Simulation summary

Ca2CuO2I in R-3m, No. 166 by r²SCAN → volume of the conventional unit cell (hexagonal axes, Z = 3) 373.5 Å³, volume per atom 20.75 Å³
LaAs5 in P21/m, No. 11 by r²SCAN → volume of the unit cell (Z = 2) 293.0 Å³
Au5Al in P4/mmm by LDA → unit cell volume 97.92 Å³, number of atoms in the cell 6
ordered HgS0.5Se0.5 in R-3m, No. 166 by r²SCAN → volume of the conventional unit cell (hexagonal axes) 269.5 Å³, number of atoms in the cell 12, volume per atom 22.45 Å³
Ti4GaC2P in P-6m2, No. 187 by PET-OMat-S (machine-learned potential) → volume of the conventional unit cell 105.8 Å³, number of formula units Z 1, volume per atom 13.23 Å³
Nb2RuAg in P4/mmm by MS-PBEl → volume of the conventional unit cell (Z = 1) 64.80 Å³, volume per atom 16.20 Å³
Y3GaN in Pm-3m, No. 221 by r²SCAN → unit cell volume 106.2 Å³, number of formula units Z 1
PbSO4 in Pnma, No. 62 by r²SCAN+rVV10 → unit-cell volume (Z = 4) 342.5 Å³
HfPtSi in P-62m, No. 189 by GGA-PBEsol → conventional cell volume 142.5 Å³, number of formula units Z 3
Li3CdNb2O4 in R-3m, No. 166 by r²SCAN → cell volume (hexagonal axes) 341.4 Å³, number of formula units Z 3
Fe6Co in R-3m, No. 166 by r²SCAN → unit cell volume (hexagonal axes) 242.3 Å³, number of atoms in the cell 21, volume per atom 11.54 Å³
LaMo2B2 in I4/mmm, No. 139 by GGA-PBEsol → cell volume (Z = 2) 151.5 Å³, volume per atom 15.15 Å³